Calculated properties

SrCoSn3 (I4mm); DFT-r2SCAN; plasma frequency 3.31 eV; rms Fermi velocity 4.87 ×10⁵ m/s; resistivity times mean free path 22.9 ×10⁻¹⁶ Ω m²; lowest plasma frequency 2.98 eV; highest plasma frequency 3.88 eV; resistivity times mean free path along best axis 18.4 ×10⁻¹⁶ Ω m²
CrSeBr (Pmmn, orthorhombic); r2SCAN+rVV10; energy above hull 9 meV/atom; cohesive energy 3.59 eV/atom; density 4.94 g/cm³